Calculated properties

Crystal; Space group; Functional; Plasma energy ħω_p [eV]; r.m.s. Fermi speed [×10⁵ m/s]; Product of resistivity and mean free path [×10⁻¹⁶ Ω m²]; Smallest principal plasma frequency [eV]; Drude plasma energy (maximum over directions) [eV]; ρλ product along the best axis [×10⁻¹⁶ Ω m²]
CuAgAuZn2; Cmcm; r²SCAN; 7.45; 11.4; 10.5; 6.84; 7.84; 9.49
Ba6PS2At3; C2/m; r²SCAN+rVV10; 2.59; 4.77; 36.5; 1.93; 2.90; 29.9
Al2 La4 S1; C2/m; r²SCAN; 2.25; 2.83; 29.2; 1.95; 2.47; 24.0
La5Ni2Au2; Cmce; r²SCAN; 2.04; 2.05; 26.8; 1.88; 2.22; 24.5
Ag2 Y3 Zn4; C2/m; r²SCAN; 4.45; 4.77; 13.0; 4.28; 4.55; 12.1